First-principles data

compound; space group; theory; result
Cs3NaAu2As2; Pm; r2SCAN+rVV10; volume of the unit cell (8 atoms) 266.2 Å³
InAlSe2S; P3m1; r2SCAN+rVV10; "unit-cell volume 121.0 Å³; number of formula units Z 1"
LuWN3; P2_1/m; PET-MAD-S 1.6 (machine-learned potential); unit cell volume (10 atoms) 146.2 Å³
CdGeO2; P4/nmm; r2SCAN+rVV10; "cell volume V 114.2 Å³; number of atoms in the cell 8"
In3GaTe4; I422; PBE; "volume of the unit cell 512.2 Å³; number of formula units Z 2"
fcc copper; -; r2SCAN, at 300 K with vibrations; "unit-cell volume (4 atoms) 46.44 Å³; volume per atom 11.61 Å³"
Co3Cu5; P4mm; PBEsol; unit-cell volume (Z = 1) 88.71 Å³
Ni7AgAu4In4; P-43m; PBEsol; volume of the conventional unit cell (Z = 1) 233.5 Å³
La2InTe4Cl; Pbam; r2SCAN+rVV10; conventional cell volume (Z = 2) 477.4 Å³
NiSnTe; Pmn2_1; r2SCAN; unit-cell volume (Z = 2) 129.7 Å³
HfSn3O8; C2/m; SevenNet-l3i5 (machine-learned potential); "volume of the unit cell 303.9 Å³; number of formula units Z 2; volume per atom 12.66 Å³"
K3ScBr6; R3; r2SCAN+rVV10; volume of the conventional unit cell (hexagonal axes, 30 atoms) 1041 Å³
Lu5Ge3; P6_3/mcm; rVV10; "unit cell volume 373.0 Å³; number of formula units Z 2"
ThPtSn; F-43m; PBE; "unit cell volume 317.2 Å³; number of atoms in the cell 12; volume per atom 26.43 Å³"
Al2NAs; P-4m2; PBE; "unit cell volume 63.84 Å³; number of formula units Z 1; volume per atom 15.96 Å³"
ReMnPt4Ga2; R-3m; PBEsol; "unit-cell volume (hexagonal axes) 353.3 Å³; number of formula units Z 3"